DFT results

Compound; Symmetry; System; Method; Transition level above valence band (+2/0) [eV]; Transition level below conduction band (+2/0) [eV]
zinc-blende InP; F-43m; interstitial H next to interstitial H; HSE; 0.20; 1.15